Simulation summary

compound	symmetry	case	theory	remark	surface energy [J/m²]
GdRbTe4	P4/nbm	(100) slab, 2 Te termination above RbGd	r²SCAN+rVV10	-	0.52
Pd6Mg2P	Immm	(103) slab	r²SCAN	-	1.36
La2BeSiO6	Fm-3m	(210) surface	r²SCAN	may be polar	1.65
Pd2YB	P6_222	(11-21) slab	r²SCAN	-	1.71
Hf5Mg2O12	P1	(10-2) slab	r²SCAN	-	1.17
Au3Zr5	P4/mmm	(112) slab	r²SCAN	perhaps lowered by a distortion	1.70
Zn4Zr3Mg	I4/mmm	(116) slab	r²SCAN	-	1.71
Ni4ThB	P6/mmm	(11-22) slab, spin polarization neglected	r²SCAN	-	1.95
MoTa6	I4/mmm	(001) slab, 11.5 Å thick film	r²SCAN+SOC	doubtful: it includes the strain energy of another functional's geometry	2.82
CuZr4C2N	R-3m	(11-20) slab, 8.2 Å thick film	r²SCAN	-	2.50
C12H10MgO5S	C2/c	(021) surface, ending in 2 H over half a plane of H2O2 and C2HO	r²SCAN+rVV10	-	0.25
Ag4Pd2Ba	I4/mmm	(100) slab, 10.5 Å thick film	r²SCAN	-	0.78
Hg2MgS3	Imm2	(010) slab, 12.3 Å thick film	HSE	-	0.22
Rb3Er(PO4)2	P-3m1	(0001) surface, ending in half a plane of Rb over O	r²SCAN	-	0.34
Rb3BAs2	C2/c	(11-1) slab, Rb termination above As	r²SCAN+rVV10	-	0.27
AlZn5Cu6	Cmmm	(010) slab, 12.6 Å thick film	SOGGA	doubtful: it includes the strain energy of another functional's geometry	1.53
Co3S4	Fd-3m	(100) surface, ending in half a plane of Co over 2 S	r²SCAN	-	0.92
Mn2BaSi2O7	C2/c	(110) slab, O termination above O and O	r²SCAN+U	-	0.79
Cu2SrBaO4	P4/mmm	(113) slab	r²SCAN	-	0.95
ZnCd8Be7Si16As32	I-4	(103) slab	r²SCAN	may be polar	0.81
Cu2La2O5	Pbam	(010) slab, 15.6 Å thick film	GGA-PBEsol	-	0.65
ordered Mg0.5Cd0.5Te	C2/m	(010) slab, 8.4 Å thick film	r²SCAN	-	0.39
Ga2Ir2Ta2Zr	R-3m	(10-11) slab, 11.1 Å thick film	LDA	doubtful: it includes the strain energy of another functional's geometry	2.63
CoCrB	Pnma	(102) slab	r²SCAN	-	2.93
Sc2Te	C2/m	(100) surface, 15.0 Å film	r²SCAN	doubtful: it includes the strain energy of another functional's geometry	0.61
TcRePb2O6	Imma	(011) slab	r²SCAN	-	0.94
InCdHgCuS4	I-4	(101) slab	r²SCAN+rVV10	-	0.57
Ti8C2N	C2/m	(001) slab, 13.4 Å thick film	MACE-MPA-0 (machine-learned potential)	-	1.87
Bi2PtSe	R-3m	(11-20) slab, 7.9 Å thick film	HSE	doubtful: it includes the strain energy of another functional's geometry	0.49
IrCuCa3O6	C2/c	(010) slab, Ca2O2 termination above Ca	r²SCAN	-	1.05
Bi2MgO6	P42/mnm	(201) surface, ending in O over Bi, O, O and Mg	r²SCAN	-	1.03
BiInAg	Immm	(001) slab, 11.7 Å thick film	HISS	doubtful: it includes the strain energy of another functional's geometry	0.61